DFT results

When ordered W0.25Mo0.75SSe (P3m1) is calculated with PBE+D3(BJ), the cell volume (12 atoms) is 221.7 Å³. When thortveitite-type Mg2As2O7 (C2/m) is calculated with PET-OMat-S (machine-learned potential), the conventional cell volume is 271.0 Å³, the number of atoms in the cell is 22 and the volume per atom is 12.32 Å³.